- RbMnBrCl2 [R-3m]: r2SCAN+U+rVV10 net magnetic moment 0.00 μB/atom
- Sc6Ga2N [Fm-3m]: r²SCAN (remark: the magnetic order is undecided) net magnetic moment 0.12 μB/atom
- Sr2FeTaO6 [P4/mmm], +2% isotropic strain within the (001) plane: v2-sregTM net magnetic moment 0.44 μB/atom
- Sc3Zr2TiCo6 [Cmmm]: r²SCAN (remark: doubtful) net magnetic moment 0.29 μB/atom
- Fe2RuO5 [P-3c1]: r2SCAN+U net magnetic moment 0.00 μB/atom
- CaTiH5 [Imma]: HISS net magnetic moment 0.14 μB/atom
- chalcopyrite CdSnP2 [I-42d]: r2SCAN+rVV10 net magnetic moment 0.00 μB/atom
- CrBi3As [P3]: r2SCAN+rVV10 (remark: the magnetic order is undecided) net magnetic moment 0.09 μB/atom